Computed values

DFT-PBEsol run on PdTe2 (P-3m1), -1.2% biaxial strain in the (0001) plane (remark: without LO-TO splitting) finished: highest phonon wavenumber at q = 0 (without LO–TO splitting) = 188 1/cm
DFT-PBEsol run on antifluorite Rb2S, biaxial ε∥ = -1.2%, (110) plane (remark: without LO-TO splitting) finished: highest phonon wavenumber at q = 0 (without LO–TO splitting) = 156 1/cm